| Compound | Symmetry | System | Functional | Remark | Result |
|---|---|---|---|---|---|
| Sr2BiSbO6 | C2/m | electrons | r2SCAN+SOC | - | Seebeck coefficient α for a doping density of 1e+18/cm³ at 300 K -435 uV/K; Seebeck coefficient α for a doping density of 1e+19/cm³ at 300 K -248 uV/K; Seebeck coefficient α for a doping density of 1e+20/cm³ at 300 K -106 uV/K; Seebeck coefficient α for a doping density of 1e+21/cm³ at 300 K -49 uV/K |
| SrCaSn2Te4 | P2/m | electrons | r2SCAN+SOC | - | Seebeck coefficient α for a doping density of 1e+18/cm³ at 300 K -354 uV/K; Seebeck coefficient α for a doping density of 1e+19/cm³ at 300 K -177 uV/K; Seebeck coefficient α for a doping density of 1e+20/cm³ at 300 K -80 uV/K; Seebeck coefficient α for a doping density of 1e+21/cm³ at 300 K -43 uV/K |
| YBiO₄ | I4₁/a | positive charge carriers (holes) | HSE06+SOC | - | Seebeck coefficient α for a doping density of 1e+18/cm³ at 300 K 812 uV/K; Seebeck coefficient α for a doping density of 1e+19/cm³ at 300 K 614 uV/K; Seebeck coefficient α for a doping density of 1e+20/cm³ at 300 K 417 uV/K; Seebeck coefficient α for a doping density of 1e+21/cm³ at 300 K 229 uV/K |
| BaSb₂Xe₅F₂₂ | Fmmm | conduction electrons | HSE06+SOC | - | Seebeck coefficient α for a doping density of 1e+18/cm³ at 300 K -524 uV/K; Seebeck coefficient α for a doping density of 1e+19/cm³ at 300 K -328 uV/K; Seebeck coefficient α for a doping density of 1e+20/cm³ at 300 K -149 uV/K; Seebeck coefficient α for a doping density of 1e+21/cm³ at 300 K -24 uV/K |
| AuAsS | Pca2₁ | conduction electrons | HSE06+SOC | - | Seebeck coefficient α for a doping density of 1e+18/cm³ at 300 K -431 uV/K; Seebeck coefficient α for a doping density of 1e+19/cm³ at 300 K -238 uV/K; Seebeck coefficient α for a doping density of 1e+20/cm³ at 300 K -90 uV/K; Seebeck coefficient α for a doping density of 1e+21/cm³ at 300 K -34 uV/K |
| PbVO₃Cl | Pnma | conduction electrons | r2SCAN+SOC | - | Seebeck coefficient α for a doping density of 1e+18/cm³ at 300 K -689 uV/K; Seebeck coefficient α for a doping density of 1e+19/cm³ at 300 K -490 uV/K; Seebeck coefficient α for a doping density of 1e+20/cm³ at 300 K -292 uV/K; Seebeck coefficient α for a doping density of 1e+21/cm³ at 300 K -97 uV/K |
| ordered MgTe₀.₅Se₀.₅ | I4̄2d | conduction electrons | HSE06+SOC | - | Seebeck coefficient α for a doping density of 1e+18/cm³ at 300 K -284 uV/K; Seebeck coefficient α for a doping density of 1e+19/cm³ at 300 K -114 uV/K; Seebeck coefficient α for a doping density of 1e+20/cm³ at 300 K -37 uV/K |
| BeCdGe₂P₄ | I4̄ | conduction electrons | r2SCAN+SOC | - | Seebeck coefficient α for a doping density of 1e+18/cm³ at 300 K -409 uV/K; Seebeck coefficient α for a doping density of 1e+19/cm³ at 300 K -224 uV/K; Seebeck coefficient α for a doping density of 1e+20/cm³ at 300 K -102 uV/K; Seebeck coefficient α for a doping density of 1e+21/cm³ at 300 K -54 uV/K |
| KHoS2 | R-3m | holes | DFT-HSE06 | - | Seebeck coefficient α for a doping density of 1e+18/cm³ at 300 K 558 uV/K; Seebeck coefficient α for a doping density of 1e+19/cm³ at 300 K 362 uV/K; Seebeck coefficient α for a doping density of 1e+20/cm³ at 300 K 178 uV/K; Seebeck coefficient α for a doping density of 1e+21/cm³ at 300 K 42 uV/K |
| KMgPO₄·H₂O | Pmn2₁ | positive charge carriers (holes) | r2SCAN+SOC | The holes are so heavy that they may hop rather than move in bands, which the calculation assumes | Seebeck coefficient α for a doping density of 1e+18/cm³ at 300 K 866 uV/K; Seebeck coefficient α for a doping density of 1e+19/cm³ at 300 K 668 uV/K; Seebeck coefficient α for a doping density of 1e+20/cm³ at 300 K 469 uV/K; Seebeck coefficient α for a doping density of 1e+21/cm³ at 300 K 272 uV/K |
| MgGa2SnO6 | R3 | electrons | r2SCAN+SOC | - | Seebeck coefficient α for a doping density of 1e+18/cm³ at 300 K -327 uV/K; Seebeck coefficient α for a doping density of 1e+19/cm³ at 300 K -147 uV/K; Seebeck coefficient α for a doping density of 1e+20/cm³ at 300 K -40 uV/K |
| Bi₂Ge₃Se₆ | R3m | conduction electrons | HSE06+SOC | - | Seebeck coefficient α for a doping density of 1e+18/cm³ at 300 K -3 uV/K; Seebeck coefficient α for a doping density of 1e+20/cm³ at 300 K -4 uV/K |